With DFT-PBEsol, we obtain for La₂PtSn₃ in Imm2, no. 44 a cell volume V of 327.9 Å³, a number of atoms in the cell of 12 and a volume per atom of 27.33 Å³.